First-principles data

triclinic Cu₃AgBi₂O₈ (P1̄)
functional: GGA-PBEsol
unit cell volume (14 atoms): 166.5 Å³

orthorhombic CdZnSSe (Pmn2₁)
functional: HSE06 hybrid DFT
unit cell volume (8 atoms): 194.1 Å³

FeMo3Al2 (P3m1)
functional: EAM (force field)
remark: not the ground state
unit cell volume (Z = 1): 94.33 Å³

GaBi4Se7 (P-3m1)
functional: GFN1-xTB (tight binding)
unit cell volume (12 atoms): 298.5 Å³

monoclinic Li₂BaSiSTe₂Se (Cm)
functional: DFT-LDA
unit cell volume: 404.9 Å³
number of formula units Z: 2
volume per atom: 25.31 Å³

monoclinic W₄S₃Se₅ (Cm)
functional: PBE+D3(BJ)
unit cell volume: 453.8 Å³
number of formula units Z: 2

rhombohedral ordered Sn₁.₅Si₀.₅Pb₃ (R3m)
functional: PET-OMAD-S (machine-learned potential)
unit cell volume (hexagonal axes, 30 atoms): 1106 Å³
volume per atom: 36.86 Å³

tetragonal La₂GaAlSe₆ (P4/mmm)
functional: MACE-MPA-0 (machine-learned potential)
unit cell volume: 241.6 Å³
number of atoms in the cell: 10

monoclinic Tl₂SnPbS₃ (Cm)
functional: r2SCAN+rVV10+SOC
unit cell volume (Z = 2): 376.6 Å³
volume per atom: 26.90 Å³

hexagonal Sc₃RhAl₃Si₂ (P6̄2m)
functional: r2SCAN meta-GGA
unit cell volume (9 atoms): 152.6 Å³

Zr2Hf4SeS (Amm2)
functional: PET-OMat-S (machine-learned potential)
unit cell volume: 316.7 Å³
number of atoms in the cell: 16
volume per atom: 19.79 Å³

triclinic CdSb₆S₈I₄ (P1̄)
functional: r2SCAN+rVV10
unit cell volume (Z = 1): 546.2 Å³

rhombohedral Cs₄Ac₃BiS₈ (R3̄m)
functional: r2SCAN+rVV10
unit cell volume (hexagonal axes, 48 atoms): 1606 Å³
volume per atom: 33.46 Å³

C54-titanium disilicide
functional: MACE-MPA-0 (machine-learned potential)
unit cell volume (24 atoms): 335.9 Å³

tetragonal ScPb₂TaO₆ (P4/mcc)
functional: r2SCAN meta-GGA
unit cell volume: 269.0 Å³
number of atoms in the cell: 20
volume per atom: 13.45 Å³

breithauptite (nickel monoantimonide)
functional: DFT-LDA
unit cell volume (4 atoms): 65.13 Å³

tetragonal Pb₃Sc₂O₆ (I4/mmm)
functional: MACE-MPA-0 (machine-learned potential)
unit cell volume (22 atoms): 349.0 Å³

orthorhombic TaNbO₅ (Pmc2₁)
functional: PET-OMAD-S (machine-learned potential)
unit cell volume: 245.4 Å³
number of formula units Z: 2

cubic Ag₆BiPSe₈ (F4̄3m)
functional: r2SCAN meta-GGA
unit cell volume (Z = 4): 1720 Å³
volume per atom: 26.87 Å³

cubic ZrNbFe₄ (F4̄3m)
functional: SevenNet-0 (machine-learned potential)
unit cell volume (24 atoms): 334.7 Å³

orthorhombic Fe₃PtNi₈ (Pmmm)
functional: MACE-MPA-0 (machine-learned potential)
unit cell volume: 139.7 Å³
number of atoms in the cell: 12

monoclinic AgVNO₅ (P2₁/c)
functional: r2SCAN+U+rVV10
unit cell volume (Z = 4): 430.1 Å³
volume per atom: 13.44 Å³

LaScInN3 (P2/m)
functional: MACE-MPA-0 (machine-learned potential)
unit cell volume: 173.1 Å³
number of formula units Z: 2

tetragonal NbRuPtCu (P4mm)
functional: PET-MAD-S 1.6 (machine-learned potential)
unit cell volume: 58.99 Å³
number of formula units Z: 1

monoclinic Pb₂HgSnSe₂S₂ (Pm)
functional: GGA-PBEsol
unit cell volume: 610.2 Å³
number of formula units Z: 3

cubic KNa₂SbSe₃ (P2₁3)
functional: r2SCAN+rVV10
unit cell volume: 774.8 Å³
number of atoms in the cell: 28

tetragonal Hg₂STe (P4̄m2)
functional: GGA-PBE
unit cell volume: 126.9 Å³
number of formula units Z: 1

orthorhombic MgMn₃SeTe₃ (Amm2)
functional: GGA-PBEsol
remark: not the ground state
unit cell volume (16 atoms): 472.9 Å³

PdNiZnIn (F-43m)
functional: MACE-MPA-0 (machine-learned potential)
unit cell volume: 242.8 Å³
number of formula units Z: 4

tetragonal LaIr₂Ga₂ (P4/nmm)
functional: HSE06 hybrid DFT
unit cell volume (Z = 2): 188.8 Å³

tetragonal WMoRu (P4/nmm)
functional: DFT-LDA
unit cell volume (6 atoms): 88.89 Å³

rhombohedral rubidium bromate (RbBrO₃) (R3m)
functional: r2SCAN meta-GGA
unit cell volume (hexagonal axes): 269.7 Å³
number of formula units Z: 3
volume per atom: 17.98 Å³